DFT results

NiCoAs (Pnma, no. 62)
functional: PBEsol+DMFT
Sommerfeld constant: 2.871 mJ/(mol K²)

TiCoIrAl (Pmmm), on the lattice of TiCoNiAl
functional: PBEsol+DMFT
Sommerfeld constant: 10.324 mJ/(mol K²)

Ti4P5 (I4/m)
functional: PBEsol+DMFT
Sommerfeld constant: 8.136 mJ/(mol K²)

TiMo₂Se₆ (P-31m, no. 162), on the lattice of Zr2TiSe6
functional: PBEsol+DMFT
Sommerfeld constant: 41.247 mJ/(mol K²)

Al₃NiSc₃Si₂ (P-62m, no. 189), (10-10) slab, 5.7 Å film
functional: PBEsol+DMFT
Sommerfeld constant: 7.848 mJ/(mol K²)

AgAu₄Ni (P4/mmm, no. 123)
functional: PBEsol+DMFT
Sommerfeld constant: 9.270 mJ/(mol K²)

body-centered cubic Nb
functional: PBEsol+DMFT
Sommerfeld constant: 3.870 mJ/(mol K²)
measured: Sommerfeld coefficient = 7.79 mJ/(mol K²) (bcc)

Ti4Mo3 (Cm), -1% biaxial strain in the (010) plane
functional: PBEsol+DMFT
Sommerfeld constant: 23.261 mJ/(mol K²)

Bi₂Ti₆N (P-3m1, no. 164), (0001) slab, 4.8 Å film
functional: PBEsol+DMFT
Sommerfeld constant: 63.792 mJ/(mol K²)

Al₄CuCoW₂ (R-3m, no. 166)
functional: PBEsol+DMFT
Sommerfeld constant: 13.552 mJ/(mol K²)

GaLiNiSr (R3m, no. 160)
functional: PBEsol+DMFT
Sommerfeld constant: 7.000 mJ/(mol K²)

MgRuCo2C (P4/mmm), +3% biaxial strain in the (001) plane, other dimensions held
functional: PBEsol+DMFT
Sommerfeld constant: 43.985 mJ/(mol K²)